At the r²SCAN-L level, VWMoPd in I4mm, #107 (remark: doubtful: it includes the strain energy of another functional's geometry) shows an E_f of -0.02 eV per atom. At the SCAN level, W2Mo2P5As3 in Cm, #8 (remark: doubtful: it includes the strain energy of another functional's geometry) shows an E_f of -0.29 eV per atom. At the r²SCAN level, KRh2SbAs in I4mm, #107 shows an E_f of -0.64 eV per atom. According to r²SCAN, Ti2Al2N in R-3m, #166 has an E_f of -0.97 eV per atom.